Calculated properties

Task: estimate the DFT (r2SCAN) result for KBe2AsH2 [Cmcm].
Answer: theoretical least direct gap 3.04 eV

Task: estimate the hybrid DFT (HSE06) result for MgCdGe2P4 [I-4].
Answer: theoretical least direct gap 2.18 eV and theoretical band gap with spin-orbit coupling 2.17 eV

Task: estimate the hybrid DFT (HSE06) result for Si [P-31m].
Answer: theoretical least direct gap 1.65 eV
When Si (phase not stated) is measured, the smallest direct gap is 3.4 eV (4 K).

Q: What does DFT (r2SCAN) give for K10PbHf3Mo12O48 [R-3]?
A: The theoretical least direct gap is 3.21 eV and the theoretical band gap with spin-orbit coupling is 3.19 eV.

Q: What does hybrid DFT (HSE06) give for Rb2NiBr5 [I4mm]?
A: The theoretical least direct gap is 0.76 eV.

Q: What does hybrid DFT (HSE06) give for NaSm3Ti2Sb2O14 [C2/m] (remark: 4f levels left out)?
A: The theoretical least direct gap is 4.05 eV, the theoretical band gap with spin-orbit coupling is 4.00 eV and the theoretical least direct gap with spin-orbit coupling is 4.00 eV.

Task: estimate the hybrid DFT (HSE06) result for HgCdS2 [I-42d].
Answer: theoretical least direct gap 1.25 eV and theoretical band gap with spin-orbit coupling 1.24 eV

Task: estimate the hybrid DFT (HSE06) result for Ag2SnTe2S [Cmc21].
Answer: theoretical least direct gap 0.66 eV and theoretical band gap with spin-orbit coupling 0.50 eV